Computed values

V-Fe compound V₇Fe (I4/mmm) by r2SCAN -> mean Bader charge (V) 0.18 e, mean Bader charge (Fe) -1.26 e
Zr-Mn-Ni compound Zr₂MnNi₂ (Immm) by r2SCAN -> mean Bader charge (Zr) 1.37 e, mean Bader charge (Mn) -0.04 e, mean Bader charge (Ni) -1.36 e
cobalt vanadium oxide (CoV₃O₈) (P1) by r2SCAN+U -> mean Bader charge (Co) 1.50 e, mean Bader charge (V) 2.28 e, mean Bader charge (O) -1.04 e
Mn6Si2B (P-62m) by r2SCAN -> mean Bader charge (Mn) 0.42 e, mean Bader charge (Si) -0.71 e, mean Bader charge (B) -1.11 e
CdSn₂F₆·6H₂O (P1̄) by r2SCAN+rVV10 -> mean Bader charge (Cd) 1.42 e, mean Bader charge (Sn) 1.57 e, mean Bader charge (O) -1.26 e, mean Bader charge (H) 0.65 e, mean Bader charge (F) -0.79 e
C₄H₁₄N₂O₁₆Se₆Zn₂ (P1̄) by r2SCAN+rVV10 -> mean Bader charge (N) -1.12 e, mean Bader charge (H) 0.30 e, mean Bader charge (Zn) 1.43 e, mean Bader charge (C) 0.26 e, mean Bader charge (Se) 2.06 e, mean Bader charge (O) -1.14 e
rubidium silver bromide (RbAg₃Br₆) (P1) by r2SCAN+rVV10 -> mean Bader charge (Rb) 0.86 e, mean Bader charge (Ag) 0.61 e, mean Bader charge (Br) -0.45 e
La2MnC4 (Ibam) by r2SCAN -> mean Bader charge (La) 1.67 e, mean Bader charge (Mn) 0.90 e, mean Bader charge (C) -1.06 e
Hg2NiTeO6 (R-3) by r2SCAN+U -> mean Bader charge (Hg) 1.12 e, mean Bader charge (Ni) 1.42 e, mean Bader charge (Te) 3.38 e, mean Bader charge (O) -1.18 e
V-Rh-Cu compound V₂Rh₃Cu (Cmmm) by r2SCAN -> mean Bader charge (V) 1.17 e, mean Bader charge (Rh) -0.78 e, mean Bader charge (Cu) -0.02 e
sodium thallium silver chloride (NaTlAg₂Cl₆) (R3) by r2SCAN+rVV10 -> mean Bader charge (Na) 0.88 e, mean Bader charge (Tl) 1.39 e, mean Bader charge (Ag) 0.63 e, mean Bader charge (Cl) -0.59 e
Hf-Pd-Al compound Hf₃Pd₄Al (P4/mmm) by r2SCAN -> mean Bader charge (Hf) 1.53 e, mean Bader charge (Pd) -1.48 e, mean Bader charge (Al) 1.33 e
Mg-Pd-In compound Mg₇PdIn₂ (C2/c) by r2SCAN -> mean Bader charge (Mg) 1.33 e, mean Bader charge (Pd) -4.46 e, mean Bader charge (In) -2.43 e
HgTl2S (R3m) by r2SCAN+rVV10 -> mean Bader charge (Hg) -0.09 e, mean Bader charge (Tl) 0.51 e, mean Bader charge (S) -0.94 e
hafnium palladium phosphide (Hf₂Pd₈P) (Immm) by r2SCAN -> mean Bader charge (Hf) 1.86 e, mean Bader charge (Pd) -0.47 e, mean Bader charge (P) 0.06 e
Co-Ir-Ga compound Co₂IrGa₃ (P4/mmm) by r2SCAN -> mean Bader charge (Co) -0.30 e, mean Bader charge (Ir) -0.95 e, mean Bader charge (Ga) 0.52 e